{"formula": "monoclinic VWGe4", "sg": "C2/m", "xc": "PBEsol", "unit cell volume [Å³]": 175.6, "number of formula units Z": 2}
{"formula": "rhombohedral Hf3NbN4", "sg": "R-3m", "xc": "RPBE", "unit cell volume (hexagonal axes) [Å³]": 281.8, "number of formula units Z": 3}
{"formula": "CaAs2Se4", "sg": "P4/mmm", "xc": "r2SCAN", "unit cell volume (Z = 1) [Å³]": 189.1}
{"formula": "monoclinic Ru2RhNi", "sg": "P2/m", "xc": "r2SCAN", "unit cell volume [Å³]": 51.75, "number of atoms in the cell": 4}